Simulation summary

CaAg2Sn2 (space group Fmmm) by PET-OMat-S (machine-learned potential) => conventional cell volume 505.8 Å³, number of atoms in the cell 20
MgScGa (space group P63/mmc) by MACE-MPA-0 (machine-learned potential) => conventional cell volume 115.1 Å³, number of formula units Z 2
CoNi2P3 (space group Cmc21) by PBE => volume of the unit cell (Z = 4) 292.8 Å³, volume per atom 12.20 Å³
NaInO2 (space group R-3m) by PBEsol => unit cell volume (hexagonal axes, Z = 3) 149.5 Å³, volume per atom 12.46 Å³
Pd6Ge2Si (space group P-6) by SevenNet-l3i5 (machine-learned potential) => volume of the unit cell 137.4 Å³, number of formula units Z 1
W2B (space group I4/mcm) by r2SCAN => unit-cell volume (12 atoms) 147.1 Å³
Cs2PdHgCl6 (space group I4/mmm) by r2SCAN => unit-cell volume (Z = 2) 603.5 Å³
Sr2Pd5Pt2CuSi8 (space group C2) by r2SCAN => cell volume 641.9 Å³, number of atoms in the cell 36